Task: estimate the PET-OMat-S (machine-learned potential) result for CaTi2O4 (Cmcm, #63).
Answer: unit cell volume 306.4 Å³ and number of formula units Z 4

Task: estimate the PBEsol result for Pt3PdGeSi3 (Pm, #6).
Answer: cell volume 121.1 Å³ and number of formula units Z 1

Task: estimate the EAM (force field) result for Mg (R-3m, #166).
Answer: volume of the unit cell (hexagonal axes, 9 atoms) 208.0 Å³

Task: estimate the WC result for GaAl2As3 (P3m1, #156).
Answer: volume of the conventional unit cell (Z = 2) 279.1 Å³ and volume per atom 23.26 Å³

Task: estimate the r2SCAN result for LaYAl2O6 (P4/mmm, #123).
Answer: volume of the conventional unit cell 104.1 Å³ and number of atoms in the cell 10

Q: What does r2SCAN give for ZnAl2S4 (Fd-3m)?
A: The conventional cell volume (Z = 8) is 1005 Å³ and the volume per atom is 17.95 Å³.

Task: estimate the PET-OMat-S (machine-learned potential) result for BP (Fm-3m).
Answer: unit-cell volume 77.61 Å³, number of formula units Z 4 and volume per atom 9.702 Å³

Task: estimate the r2SCAN result for Gd2PdSe4 (I-42d, #122).
Answer: unit cell volume 770.8 Å³ and number of atoms in the cell 28